Crystal; Theory; Remark; Work of separation (WoS) [J m-2]
P63/mmc C(0001) on I4/mcm CsN3(100); r2SCAN+rVV10; this method failed a lab check: work of separation; 0.250